| crystal | case | functional | remark | result |
|---|---|---|---|---|
| HoTl (110) (Pm-3m)/KBr (110) (Fm-3m) interface | - | r2SCAN+rVV10 with HSE06 band edges | this method failed a lab check: a barrier's change between two metals on one substrate; 4f levels left out | n-type Schottky barrier 0.905 eV; p-type Schottky barrier 4.61 eV |
| Pd(001) on SrHfO3(001) (orthorhombic perovskite structure) | - | r2SCAN+rVV10 with HSE06 band edges | - | n-type Schottky barrier 2.63 eV |
| Ni2Si/Ga2AsP (001) interface | - | r2SCAN with HSE06 band edges | this method failed a lab check: a barrier's change between two contacts on one III–V crystal; this method failed a lab check: a barrier's change between two nitrides or other such compounds on Si or Ge | n-type Schottky barrier 1.15 eV; p-type Schottky barrier 0.653 eV |
| AlB2 (10-12) (P6/mmm)/InP (100) (F-43m) interface, fit 2 | - | r2SCAN+rVV10 with HSE06 band edges | this method failed a lab check: a barrier's change between two metals on one substrate | n-type Schottky barrier 0.437 eV; p-type Schottky barrier 0.945 eV |
| ScIr/c-BN (001) interface | - | r2SCAN with HSE06 band edges | this method failed its lab check | n-type Schottky barrier 3.25 eV; p-type Schottky barrier 2.53 eV |
| Au5Sn/6H-SiC (000-1) interface | - | r2SCAN with HSE06 band edges | this method failed its lab check | n-type Schottky barrier 0.90 eV; p-type Schottky barrier 2.01 eV |
| NbN/3C-SiC (110) interface | - | r2SCAN with HSE06 band edges | this method failed its lab check | n-type Schottky barrier 0.40 eV; p-type Schottky barrier 1.82 eV |
| HfN (100) (Fm-3m)/CuAlTe2 (001) (I-42d) interface | - | r2SCAN+rVV10 with HSE06 band edges | this method failed a lab check: a barrier's change between two metals on one substrate | n-type Schottky barrier 1.83 eV; p-type Schottky barrier 0.28 eV |
| Si substituting for Ga at the Al(001)/GaAs(001) interface, As-terminated | 1.56×10¹⁴ per cm² | HSE06 | an idealized interface; the same calculation in r2SCAN failed its lab check on Si and Ge | Schottky barrier height for electrons, φBn 0.13 eV; p-type SBH 1.22 eV |
| HfIr3/c-BN (001) interface | - | r2SCAN with HSE06 band edges | this method failed its lab check | n-type Schottky barrier 3.49 eV; p-type Schottky barrier 2.30 eV |
| amorphous La0.7Si0.3O1.65 on Si | - | r2SCAN with hybrid band edges | a learned potential made the glass; this method failed its lab check | CBO (La0.7Si0.3O1.65 minus Si) 2.28 eV; VBO (barrier for holes from Si into La0.7Si0.3O1.65) 2.641 eV |
| amorphous Zr0.6Al0.4O1.8 on GaN | - | r2SCAN with hybrid band edges | a learned potential made the glass; this method failed a lab check: barrier for electrons | CBO (Zr0.6Al0.4O1.8 minus GaN) 1.67 eV |